Q: What does r2SCAN give for Cu2MnS4Si in No. 121?
A: The heat capacity at constant volume (50 K) is 47.2 J/(mol K), the heat capacity at constant volume (100 K) is 97.6 J/(mol K), the heat capacity at constant volume (200 K) is 153.6 J/(mol K), the heat capacity at constant volume (298 K) is 175.2 J/(mol K), the heat capacity at constant volume (600 K) is 192.8 J/(mol K) and the heat capacity at constant volume (1000 K) is 196.8 J/(mol K).

Q: What does r2SCAN give for Cu2O5W in No. 12?
A: The heat capacity at constant volume (50 K) is 36.0 J/(mol K), the heat capacity at constant volume (100 K) is 77.6 J/(mol K), the heat capacity at constant volume (200 K) is 127.2 J/(mol K), the heat capacity at constant volume (298 K) is 153.6 J/(mol K), the heat capacity at constant volume (600 K) is 183.2 J/(mol K) and the heat capacity at constant volume (1000 K) is 193.6 J/(mol K).

Q: What does r2SCAN give for Gd2GeO5 in No. 14?
A: The heat capacity at constant volume (50 K) is 29.6 J/(mol K), the heat capacity at constant volume (100 K) is 73.6 J/(mol K), the heat capacity at constant volume (200 K) is 128.0 J/(mol K), the heat capacity at constant volume (298 K) is 156.0 J/(mol K), the heat capacity at constant volume (600 K) is 185.6 J/(mol K) and the heat capacity at constant volume (1000 K) is 194.4 J/(mol K).

Q: What does r2SCAN give for orthorhombic MoPRu?
A: The heat capacity at constant volume (50 K) is 10.2 J/(mol K), the heat capacity at constant volume (100 K) is 33.9 J/(mol K), the heat capacity at constant volume (200 K) is 57.9 J/(mol K), the heat capacity at constant volume (298 K) is 66.0 J/(mol K), the heat capacity at constant volume (600 K) is 72.6 J/(mol K) and the heat capacity at constant volume (1000 K) is 74.1 J/(mol K).

Q: What does r2SCAN give for thortveitite-type scandium pyrosilicate (Sc2Si2O7)?
A: The heat capacity at constant volume (50 K) is 15 J/(mol K), the heat capacity at constant volume (100 K) is 60 J/(mol K), the heat capacity at constant volume (200 K) is 135 J/(mol K), the heat capacity at constant volume (298 K) is 182 J/(mol K), the heat capacity at constant volume (600 K) is 240 J/(mol K) and the heat capacity at constant volume (1000 K) is 261 J/(mol K).

Task: estimate the r2SCAN result for B3InO9Sr3 in No. 148.
Answer: heat capacity at constant volume (50 K) 51 J/(mol K), heat capacity at constant volume (100 K) 133 J/(mol K), heat capacity at constant volume (200 K) 222 J/(mol K), heat capacity at constant volume (298 K) 272 J/(mol K), heat capacity at constant volume (600 K) 346 J/(mol K) and heat capacity at constant volume (1000 K) 376 J/(mol K)

Task: estimate the r2SCAN result for ordered MnGa0.5Al0.5 in No. 47.
Answer: heat capacity at constant volume (50 K) 8.0 J/(mol K), heat capacity at constant volume (100 K) 26.0 J/(mol K), heat capacity at constant volume (200 K) 41.2 J/(mol K), heat capacity at constant volume (298 K) 45.6 J/(mol K), heat capacity at constant volume (600 K) 48.8 J/(mol K) and heat capacity at constant volume (1000 K) 49.4 J/(mol K)

Q: What does r²SCAN+U give for GdGe2MnO7 in No. 67?
A: The heat capacity at constant volume (50 K) is 26 J/(mol K), the heat capacity at constant volume (100 K) is 79 J/(mol K), the heat capacity at constant volume (200 K) is 156 J/(mol K), the heat capacity at constant volume (298 K) is 201 J/(mol K), the heat capacity at constant volume (600 K) is 251 J/(mol K) and the heat capacity at constant volume (1000 K) is 265 J/(mol K).

Q: What does r²SCAN+U give for Fe2O12P3V in No. 15?
A: The heat capacity at constant volume (50 K) is 38 J/(mol K), the heat capacity at constant volume (100 K) is 112 J/(mol K), the heat capacity at constant volume (200 K) is 225 J/(mol K), the heat capacity at constant volume (298 K) is 293 J/(mol K), the heat capacity at constant volume (600 K) is 389 J/(mol K) and the heat capacity at constant volume (1000 K) is 425 J/(mol K).

Task: estimate the r2SCAN result for pyrite-type CdS2 in Pa-3.
Answer: heat capacity at constant volume (50 K) 22.5 J/(mol K), heat capacity at constant volume (100 K) 44.4 J/(mol K), heat capacity at constant volume (200 K) 62.1 J/(mol K), heat capacity at constant volume (298 K) 68.1 J/(mol K), heat capacity at constant volume (600 K) 72.9 J/(mol K) and heat capacity at constant volume (1000 K) 74.1 J/(mol K)

Task: estimate the r2SCAN result for rutile zinc(II) fluoride (ZnF2) in No. 136.
Answer: heat capacity at constant volume (50 K) 11.7 J/(mol K), heat capacity at constant volume (100 K) 32.1 J/(mol K), heat capacity at constant volume (200 K) 55.8 J/(mol K), heat capacity at constant volume (298 K) 64.8 J/(mol K), heat capacity at constant volume (600 K) 72.0 J/(mol K) and heat capacity at constant volume (1000 K) 73.8 J/(mol K)
In experiments on it, the heat capacity is 65.65 J/(mol K) (298.15 K).

Task: estimate the r2SCAN result for FeLa3MnS7 in No. 173.
Answer: heat capacity at constant volume (50 K) 80 J/(mol K), heat capacity at constant volume (100 K) 176 J/(mol K), heat capacity at constant volume (200 K) 254 J/(mol K), heat capacity at constant volume (298 K) 277 J/(mol K), heat capacity at constant volume (600 K) 294 J/(mol K) and heat capacity at constant volume (1000 K) 298 J/(mol K)